{"compound": "Ta5NiRu6", "space_group": "Immm", "method": "r²SCAN", "unscreened Drude ħω_p [eV]": 2.67, "unscreened plasma energy (minimum over polarisation directions) [eV]": 2.20, "lowest bulk plasmon energy [eV]": 16.78, "absorptance averaged over the solar spectrum in the opaque limit [%]": 43, "visible light transmittance of a 10 nm film [%]": 14, "energy width ΔE of the hyperbolic window [eV]": 0.00}
{"compound": "Sr2Cu4Al5", "space_group": "Fmmm", "method": "r²SCAN", "unscreened Drude ħω_p [eV]": 4.50, "unscreened plasma energy (minimum over polarisation directions) [eV]": 4.38, "lowest bulk plasmon energy [eV]": 13.11, "plasmonic figure of merit −ε′/ε″ at 633 nm": 0.33, "absorptance averaged over the solar spectrum in the opaque limit [%]": 38, "visible light transmittance of a 10 nm film [%]": 25}
{"compound": "NdHg2", "space_group": "P6/mmm", "method": "r²SCAN", "unscreened Drude ħω_p [eV]": 5.13, "unscreened plasma energy (minimum over polarisation directions) [eV]": 4.42, "lowest bulk plasmon energy [eV]": 6.86, "plasmonic figure of merit −ε′/ε″ at 633 nm": 0.21, "absorptance averaged over the solar spectrum in the opaque limit [%]": 41, "visible light transmittance of a 10 nm film [%]": 27}
{"compound": "Rh6InGa5", "space_group": "Cmmm", "method": "r²SCAN", "unscreened Drude ħω_p [eV]": 4.92, "lowest bulk plasmon energy [eV]": 18.85, "absorptance averaged over the solar spectrum in the opaque limit [%]": 47, "visible light transmittance of a 10 nm film [%]": 27, "energy width ΔE of the hyperbolic window [eV]": 0.00, "average interband ε₂ between 800 and 2500 nm": 18}
{"compound": "Au4Zn5", "space_group": "C2/m", "method": "r²SCAN", "unscreened Drude ħω_p [eV]": 8.17, "unscreened plasma energy (minimum over polarisation directions) [eV]": 7.87, "plasmonic figure of merit −ε′/ε″ at 633 nm": 1.2, "absorptance averaged over the solar spectrum in the opaque limit [%]": 20, "visible light transmittance of a 10 nm film [%]": 25, "energy width ΔE of the hyperbolic window [eV]": 0.00}
{"compound": "La2ZnGa7", "space_group": "P-4m2", "method": "r²SCAN", "unscreened Drude ħω_p [eV]": 4.35, "unscreened plasma energy (minimum over polarisation directions) [eV]": 2.89, "lowest bulk plasmon energy [eV]": 13.51, "plasmonic figure of merit −ε′/ε″ at 633 nm": 0.18, "absorptance averaged over the solar spectrum in the opaque limit [%]": 35, "visible light transmittance of a 10 nm film [%]": 16}
{"compound": "LaNi6Ge4", "space_group": "P-6m2", "method": "r²SCAN", "unscreened Drude ħω_p [eV]": 3.23, "unscreened plasma energy (minimum over polarisation directions) [eV]": 2.86, "lowest bulk plasmon energy [eV]": 16.15, "plasmonic figure of merit −ε′/ε″ at 633 nm": 0.04, "absorptance averaged over the solar spectrum in the opaque limit [%]": 45, "visible light transmittance of a 10 nm film [%]": 30}
{"compound": "Zn3InGa3", "space_group": "P6_3/mmc", "method": "r²SCAN", "unscreened Drude ħω_p [eV]": 6.87, "unscreened plasma energy (minimum over polarisation directions) [eV]": 6.09, "lowest bulk plasmon energy [eV]": 12.63, "plasmonic figure of merit −ε′/ε″ at 633 nm": 1.5, "absorptance averaged over the solar spectrum in the opaque limit [%]": 15, "visible light transmittance of a 10 nm film [%]": 10}
{"compound": "Nb5Ge2As", "space_group": "I4/mcm", "method": "r²SCAN", "unscreened Drude ħω_p [eV]": 4.58, "unscreened plasma energy (minimum over polarisation directions) [eV]": 4.52, "lowest bulk plasmon energy [eV]": 20.27, "absorptance averaged over the solar spectrum in the opaque limit [%]": 41, "visible light transmittance of a 10 nm film [%]": 26, "energy width ΔE of the hyperbolic window [eV]": 0.00}
{"compound": "MgZnGa", "space_group": "Amm2", "method": "r²SCAN", "unscreened Drude ħω_p [eV]": 6.81, "unscreened plasma energy (minimum over polarisation directions) [eV]": 6.43, "lowest bulk plasmon energy [eV]": 12.98, "plasmonic figure of merit −ε′/ε″ at 633 nm": 0.46, "absorptance averaged over the solar spectrum in the opaque limit [%]": 25, "visible light transmittance of a 10 nm film [%]": 14}
{"compound": "Hf2WZn", "space_group": "P4/mmm", "method": "r²SCAN", "unscreened Drude ħω_p [eV]": 4.74, "unscreened plasma energy (minimum over polarisation directions) [eV]": 3.89, "lowest bulk plasmon energy [eV]": 19.32, "absorptance averaged over the solar spectrum in the opaque limit [%]": 46, "visible light transmittance of a 10 nm film [%]": 29, "energy width ΔE of the hyperbolic window [eV]": 0.00}
{"compound": "Pr21Fe8C12Bi7", "space_group": "Fm-3m", "method": "r²SCAN", "unscreened Drude ħω_p [eV]": 0.96, "lowest bulk plasmon energy [eV]": 13.47, "absorptance averaged over the solar spectrum in the opaque limit [%]": 55, "visible light transmittance of a 10 nm film [%]": 34, "average interband ε₂ between 800 and 2500 nm": 22}
{"compound": "MgWRh6", "space_group": "P4/mmm", "method": "r²SCAN", "unscreened Drude ħω_p [eV]": 5.19, "unscreened plasma energy (minimum over polarisation directions) [eV]": 5.12, "plasmonic figure of merit −ε′/ε″ at 633 nm": 0.27, "absorptance averaged over the solar spectrum in the opaque limit [%]": 30, "visible light transmittance of a 10 nm film [%]": 10, "energy width ΔE of the hyperbolic window [eV]": 0.00}
{"compound": "La2IrS", "space_group": "R-3m", "method": "r2SCAN+rVV10", "unscreened Drude ħω_p [eV]": 3.58, "unscreened plasma energy (minimum over polarisation directions) [eV]": 3.50, "lowest bulk plasmon energy [eV]": 11.16, "absorptance averaged over the solar spectrum in the opaque limit [%]": 62, "visible light transmittance of a 10 nm film [%]": 38, "energy width ΔE of the hyperbolic window [eV]": 0.00}
{"compound": "La2InSe", "space_group": "Cmcm", "method": "r2SCAN+rVV10", "unscreened Drude ħω_p [eV]": 2.64, "unscreened plasma energy (minimum over polarisation directions) [eV]": 2.01, "lowest bulk plasmon energy [eV]": 11.37, "plasmonic figure of merit −ε′/ε″ at 633 nm": 0.00, "absorptance averaged over the solar spectrum in the opaque limit [%]": 53, "visible light transmittance of a 10 nm film [%]": 45}
{"compound": "ScZr2Ru", "space_group": "Imm2", "method": "r²SCAN", "unscreened Drude ħω_p [eV]": 3.67, "unscreened plasma energy (minimum over polarisation directions) [eV]": 3.46, "lowest bulk plasmon energy [eV]": 9.45, "absorptance averaged over the solar spectrum in the opaque limit [%]": 43, "visible light transmittance of a 10 nm film [%]": 20, "energy width ΔE of the hyperbolic window [eV]": 0.00}
{"compound": "Ba2Zn3In2", "space_group": "C2/m", "method": "r²SCAN", "unscreened Drude ħω_p [eV]": 2.97, "unscreened plasma energy (minimum over polarisation directions) [eV]": 1.91, "lowest bulk plasmon energy [eV]": 9.56, "plasmonic figure of merit −ε′/ε″ at 633 nm": 0.00, "absorptance averaged over the solar spectrum in the opaque limit [%]": 45, "visible light transmittance of a 10 nm film [%]": 34}
{"compound": "Y2Rh12Si7", "space_group": "P-3", "method": "r²SCAN", "unscreened Drude ħω_p [eV]": 2.50, "unscreened plasma energy (minimum over polarisation directions) [eV]": 2.25, "lowest bulk plasmon energy [eV]": 19.06, "plasmonic figure of merit −ε′/ε″ at 633 nm": 0.11, "absorptance averaged over the solar spectrum in the opaque limit [%]": 41, "visible light transmittance of a 10 nm film [%]": 22}
{"compound": "Sr2Pd3Al4Ge", "space_group": "P-4m2", "method": "r²SCAN", "unscreened Drude ħω_p [eV]": 4.41, "unscreened plasma energy (minimum over polarisation directions) [eV]": 2.06, "lowest bulk plasmon energy [eV]": 12.56, "plasmonic figure of merit −ε′/ε″ at 633 nm": 0.75, "absorptance averaged over the solar spectrum in the opaque limit [%]": 32, "visible light transmittance of a 10 nm film [%]": 30}
{"compound": "Sr3Rh2Sb4", "space_group": "C2/m", "method": "r2SCAN+rVV10", "unscreened Drude ħω_p [eV]": 2.39, "unscreened plasma energy (minimum over polarisation directions) [eV]": 1.12, "lowest bulk plasmon energy [eV]": 13.40, "plasmonic figure of merit −ε′/ε″ at 633 nm": 0.01, "absorptance averaged over the solar spectrum in the opaque limit [%]": 51, "visible light transmittance of a 10 nm film [%]": 38}
{"compound": "Zn2Ga3Sn", "space_group": "Cmcm", "method": "r²SCAN", "unscreened Drude ħω_p [eV]": 7.61, "unscreened plasma energy (minimum over polarisation directions) [eV]": 7.26, "lowest bulk plasmon energy [eV]": 13.43, "plasmonic figure of merit −ε′/ε″ at 633 nm": 2.0, "absorptance averaged over the solar spectrum in the opaque limit [%]": 12, "visible light transmittance of a 10 nm film [%]": 10}
{"compound": "LaSbTe", "space_group": "I4/mmm", "method": "r2SCAN+rVV10", "unscreened Drude ħω_p [eV]": 4.57, "unscreened plasma energy (minimum over polarisation directions) [eV]": 1.46, "lowest bulk plasmon energy [eV]": 14.83, "absorptance averaged over the solar spectrum in the opaque limit [%]": 53, "visible light transmittance of a 10 nm film [%]": 57, "energy width ΔE of the hyperbolic window [eV]": 1.07}
{"compound": "Ta2PtAl3", "space_group": "R-3m", "method": "r²SCAN", "unscreened Drude ħω_p [eV]": 4.00, "unscreened plasma energy (minimum over polarisation directions) [eV]": 3.88, "lowest bulk plasmon energy [eV]": 20.20, "absorptance averaged over the solar spectrum in the opaque limit [%]": 44, "visible light transmittance of a 10 nm film [%]": 20, "energy width ΔE of the hyperbolic window [eV]": 0.00}
{"compound": "Sr2Zn3In5", "space_group": "P-4m2", "method": "r²SCAN", "unscreened Drude ħω_p [eV]": 4.92, "unscreened plasma energy (minimum over polarisation directions) [eV]": 3.98, "lowest bulk plasmon energy [eV]": 11.02, "plasmonic figure of merit −ε′/ε″ at 633 nm": 0.28, "absorptance averaged over the solar spectrum in the opaque limit [%]": 36, "visible light transmittance of a 10 nm film [%]": 18}